Computed values

According to PBEsol, BaCa2Au2 (Cmc21, orthorhombic) has a unit-cell volume of 604.6 Å³ and a number of atoms in the cell of 20.